First-principles data

CaLa<sub>2</sub>Ag<sub>3</sub> in P4/mmm by r²SCAN -> ε′(633 nm) -4.9, imaginary part of the dielectric constant at a wavelength of 633 nm 10
AcO(NO<sub>3</sub>) in Pmmn by r²SCAN -> heat of formation -1.8 eV per atom
Mg<sub>5</sub>GaSn in P4/mmm by HSE -> minimum optical phonon frequency ω<sub>min</sub> at the Γ point (imaginary modes negative) 79.69 1/cm
ZnPdF6 in R-3, holes by r²SCAN + spin-orbit coupling -> thermoelectric power at 300 K and a carrier density of 1e+18 cm⁻³ 755 μV K⁻¹, thermoelectric power at 300 K and a carrier density of 1e+19 cm⁻³ 557 μV K⁻¹, thermoelectric power at 300 K and a carrier density of 1e+20 cm⁻³ 360 μV K⁻¹, thermoelectric power at 300 K and a carrier density of 1e+21 cm⁻³ 171 μV K⁻¹